Computed values

| crystal | case | method | HSE06 conduction band offset relative to InP for the most stable surface [eV] | Ev(InP) − Ev (HSE06, lowest-energy facet) [eV] | minimum band offset relative to InP (HSE06) [eV] |
|---|---|---|---|---|---|
| (0001)-oriented ilmenite-type LiAsO3 surface | against: InP | band alignment (HSE06, as a correction to r2SCAN+rVV10) | 2.45 | 1.99 | 1.99 |